DFT results

Compound, Symmetry, Theory, Calculated lowest direct G₀W₀ quasiparticle gap including SOC [eV], Calculated G0W0+SOC direct–fundamental gap difference [eV]
rocksalt CaO, -, G₀W₀@r2SCAN, 6.90, 0.45
pyrochlore Lu₂Ge₂O₇, -, G₀W₀@r2SCAN (with r2SCAN's spin-orbit coupling added), 6.00, 0.16
orthorhombic Ba₂GeTe₂Se₂, "Pnma, #62", G₀W₀@r2SCAN (with r2SCAN's spin-orbit coupling added), 2.08, 0.00
orthorhombic Al₇As₃S₆, "F222, #22", G₀W₀@r2SCAN (with r2SCAN's spin-orbit coupling added), 3.20, 0.02